1T-VSe₂ in P3̄m1 / BEEF-vdW (remark: doubtful: it relaxed to a cell whose proportions differ from the given one's by over 8%) / unit cell volume 65.19 Å³ / number of atoms in the cell 3
Ag4AlGa in Pmc21 / HSE06 / conventional cell volume (12 atoms) 203.6 Å³ / volume per atom 16.97 Å³
Al₁₂Cu₇Y₂ in P3̄ / r²SCAN / cell volume (21 atoms) 334.5 Å³
Mo₂V₃ in Fmmm / HSE06 / volume of the unit cell (Z = 4) 277.1 Å³